Computed values

| compound | symmetry | functional | remark | result |
|---|---|---|---|---|
| Ti$_{20}$S$_{21}$ | Imm2 | r2SCAN+rVV10 | - | magnetic moment per formula unit 0.00 μB |
| MnGe$_2$I$_6$ | C2/m | SCAN+rVV10 | another spin order may be lower | magnetic moment 5.00 μB/formula unit |
| FeIrO$_3$ | R3c | r²SCAN | - | net moment per formula unit 0.00 μB |
| Cu3Co4Ge2 | P-3m1 | PBEsol | another spin order may be lower | total magnetization per formula unit 1.83 μ_B |